Crystal  Space group  Theory  Remark  Result
HfZrAu2  P4mm  OFR2  -  cell volume V 76.67 Å³; number of atoms in the cell 4
NiCoO(CN2)  Pmn2_1  r2SCAN  -  cell volume V (Z = 2) 115.0 Å³
Sr2PtSi2  C2/m  r2SCAN  -  cell volume V 487.8 Å³; number of formula units Z 4
AlBPN  I2_12_12_1  PET-OMat-S (machine-learned potential)  -  cell volume V 183.0 Å³; number of atoms in the cell 16
Rb2CaFeH6  Fm-3m  PBE  -  cell volume V 535.6 Å³; number of atoms in the cell 40
AlBP2  P-4m2  r2SCAN  -  cell volume V (4 atoms) 63.55 Å³
Al  Fm-3m  r2SCAN  -  cell volume V (4 atoms) 63.70 Å³
AlRu  P4/mmm  r2SCAN  -  cell volume V 26.52 Å³; number of atoms in the cell 2
TaWSi  P3m1  PBEsol  -  cell volume V 48.79 Å³; number of atoms in the cell 3; volume per atom 16.26 Å³
Pd2Cu3  I4/mmm  PET-MAD-S 1.6 (machine-learned potential)  -  cell volume V (Z = 2) 129.0 Å³
beta-gallium mononitride  -  PBEsol+D3(BJ)  -  cell volume V (Z = 4) 90.49 Å³
GeSi7  P-4m2  PET-OMAD-S (machine-learned potential)  -  cell volume V 162.6 Å³; number of atoms in the cell 8
SnSiO4  Cmmm  r2SCAN  -  cell volume V 118.6 Å³; number of formula units Z 2; volume per atom 9.882 Å³
CuAlTe2  I-42d  PET-OMAD-S (machine-learned potential)  -  cell volume V (16 atoms) 431.6 Å³
hemimorphite (Zn4Si2O7(OH)2·H2O)  -  vdW-DF3-opt2  -  cell volume V (40 atoms) 464.4 Å³; volume per atom 11.61 Å³
Cu12Sb4S13 tetrahedrite  -  MS2  -  cell volume V 1083 Å³; number of formula units Z 2
Mo4S5Se3  Pm  PBE+D3(BJ)  -  cell volume V 218.4 Å³; number of atoms in the cell 12
Cu2GeSeS2  Cc  r2SCAN  -  cell volume V (24 atoms) 463.0 Å³
Mo3ReS4Se4  Pm  PBE+D3(BJ)  -  cell volume V (12 atoms) 220.5 Å³
Ge3Sn  P3m1  GFN1-xTB (tight binding)  -  cell volume V 209.9 Å³; number of formula units Z 2; volume per atom 26.23 Å³
Cu2Hg2In2Te3S3  P1  r2SCAN  -  cell volume V 325.9 Å³; number of formula units Z 1
La2Fe4SnGe3  Amm2  PBEsol  -  cell volume V 354.8 Å³; number of formula units Z 2; volume per atom 17.74 Å³
SrCaMg8Ge6  I4/mmm  TM  doubtful: the cell isn't fully relaxed  cell volume V 696.1 Å³; number of formula units Z 2; volume per atom 21.75 Å³
BaSnSi3O9  P-6c2  HSE06  -  cell volume V 390.6 Å³; number of formula units Z 2; volume per atom 13.95 Å³